First-principles data

W₂TiO₆ [P2₁/c] by DFT (r2SCAN) → total spin moment 0.00 μB/formula unit
Ru₃LuSiB [P6/mmm] by DFT (r2SCAN) → total spin moment 0.00 μB/formula unit
FeNiB2 [Amm2] by DFT-PBEsol (remark: other calculations of this phase find no net moment) → total spin moment 1.10 μB/formula unit
VMnO₄ [Pmn2₁] by PBE+U (remark: another spin order may be lower) → total spin moment 4.00 μB/formula unit
Ga₂RaTe₄ [I4̄] by r2SCAN+rVV10 → total spin moment 0.00 μB/formula unit
Ti₂Ba₅N₆ [P1̄] by HSE06+D3 → total spin moment 0.00 μB/formula unit
SnCd₈Ag₁₆Ge₈S₃₁ [P1] by r2SCANh → total spin moment 0.00 μB/formula unit
C14 Laves phase Cr₂Ti by optB88-vdW → total spin moment 0.00 μB/formula unit
W2Co3Ag [R-3m] by revTPSS (remark: another spin order may be lower) → total spin moment 5.46 μB/formula unit
Cu₂ReCl₆ [R3̄] by rVV10 (remark: not the ground state) → total spin moment 3.00 μB/formula unit
Tl₂Ni₃S₂ [R3̄m] by DFT (r2SCAN) → total spin moment 0.39 μB/formula unit
NiSr₃Ba [Pmn2₁] by r2SCAN+rVV10 → total spin moment 0.36 μB/formula unit
ZnIrZrCa₇ [Cmcm] by DFT (r2SCAN) → total spin moment 0.49 μB/formula unit
Ni₇Pt₂Mn₂ [C2/m] by v2-sregTM (remark: another spin order may be lower) → total spin moment 12.64 μB/formula unit
La3Ni26 [P-3m1] by DFT (r2SCAN) (remark: the magnetic order is undecided) → total spin moment 13.17 μB/formula unit
TaMnN₂ [P6̄m2] by DFT (r2SCAN) (remark: not the ground state) → total spin moment 4.02 μB/formula unit
AlZn₂Zr₂ [Cmmm] by DFT (r2SCAN) → total spin moment 0.00 μB/formula unit
Pd₂OF₂ [C2/c] by DFT (r2SCAN) → total spin moment 0.00 μB/formula unit
KTlTaCl6 [P-31c] by r2SCAN+rVV10 → total spin moment 1.00 μB/formula unit
Rb2PaF6 [P42/mnm] by DFT (r2SCAN) → total spin moment 1.00 μB/formula unit
Pd₂CoCa₂Sb₄ [I4/mmm] by DFT-PBE (remark: another spin order may be lower) → total spin moment 0.69 μB/formula unit
InSiH2Cl [P21/m] by r2SCAN+rVV10 → total spin moment 0.00 μB/formula unit
AlBe₂Au₂Cu₂Ir₂ [I4/mmm] by DFT (r2SCAN) → total spin moment 0.00 μB/formula unit
Bi2Mn2Ga2O9 [Pbam] by DFT (r2SCAN) → total spin moment 0.00 μB/formula unit